First-principles data

compound  symmetry  method  result
KBiTi2O6  Pmm2  DFT-LDA  volume of the conventional unit cell (10 atoms) 118.9 Å³
W2MoS6  No. 187  rVV10  unit cell volume 171.6 Å³; number of atoms in the cell 9
Mg2HgZn2O5  No. 160  HSE06 hybrid DFT  unit cell volume (hexagonal axes) 384.7 Å³; number of formula units Z 3
Hg2GeSe4  I-42m  HSEsol  cell volume V 385.8 Å³; number of atoms in the cell 14; volume per atom 27.56 Å³
NaCd3O4  Pm-3m  r2SCAN meta-GGA  conventional cell volume 100.0 Å³; number of atoms in the cell 8
monoclinic WO3  P21/c  PBE0  unit cell volume 444.2 Å³; number of atoms in the cell 32; volume per atom 13.88 Å³
Ru3As7P5  No. 1  r2SCAN meta-GGA  unit cell volume (15 atoms) 264.2 Å³
C10H16O3  No. 4  r2SCAN+rVV10  unit cell volume (Z = 2) 482.0 Å³
MgIr2Al  No. 123  r2SCAN meta-GGA  volume of the conventional unit cell 56.04 Å³; number of formula units Z 1; volume per atom 14.01 Å³
VTaMoMn  No. 131  GGA-PBEsol  cell volume V (8 atoms) 112.7 Å³; volume per atom 14.09 Å³
Ca6Cu2PdAu3  No. 65  GGA-PBEsol  cell volume V (Z = 2) 527.3 Å³
CdZnTe2  No. 156  r2SCAN+D3(BJ)  unit cell volume (4 atoms) 123.9 Å³
Cs2MgI2Br2  No. 139  r2SCAN meta-GGA  volume of the unit cell (14 atoms) 569.6 Å³
Ca3Ga2Sb4  No. 15  HSE06 hybrid DFT  unit cell volume 1074 Å³; number of formula units Z 4
Ba4Sn11IrO16  P1  r2SCAN meta-GGA  unit-cell volume (32 atoms) 623.0 Å³
NbB3  R-3m  r2SCAN meta-GGA  cell volume V (hexagonal axes) 238.1 Å³; number of formula units Z 6
Be2Si2C3  No. 137  r2SCAN+rVV10  unit cell volume (14 atoms) 123.1 Å³
L12 Pt3Pb  No. 221  GGA-PBEsol  unit cell volume (Z = 1) 67.33 Å³
RbHPO3F  P21/c  r2SCAN meta-GGA  volume of the unit cell (Z = 8) 849.5 Å³; volume per atom 15.17 Å³
Zn2Ta2O7  No. 227  GGA-PBE  unit cell volume 1091 Å³; number of formula units Z 8; volume per atom 12.40 Å³
Nb2W  No. 164  TM  cell volume 50.98 Å³; number of atoms in the cell 3; volume per atom 16.99 Å³
TiV3O8  Cm  PET-OMat-S (machine-learned potential)  volume of the unit cell 289.5 Å³; number of atoms in the cell 24
V2MoO8  No. 1  r2SCAN+rVV10  volume of the unit cell (11 atoms) 172.5 Å³; volume per atom 15.68 Å³
TaW6Mo  No. 123  r2SCAN meta-GGA  volume of the conventional unit cell 128.7 Å³; number of formula units Z 1
ScIrO4  No. 14  r2SCAN meta-GGA  unit cell volume (24 atoms) 268.1 Å³
Si34B2C35O  Pmm2  r2SCAN meta-GGA  unit cell volume (Z = 1) 733.7 Å³; volume per atom 10.19 Å³
C2INO  No. 2  rVV10  conventional cell volume (10 atoms) 204.3 Å³
HfZrSn2O8  P222  GGA-PBE  cell volume V 138.4 Å³; number of formula units Z 1; volume per atom 11.53 Å³
CaPm2Al2O7  No. 139  r2SCAN meta-GGA  cell volume 270.5 Å³; number of formula units Z 2
Th2CN  No. 166  r2SCAN meta-GGA  unit-cell volume (hexagonal axes) 220.9 Å³; number of formula units Z 3
ScTa2Ru2  No. 63  r2SCAN meta-GGA  unit cell volume (20 atoms) 328.6 Å³
Cs2RbGaF6  No. 225  r2SCAN meta-GGA  unit cell volume (Z = 4) 767.1 Å³; volume per atom 19.18 Å³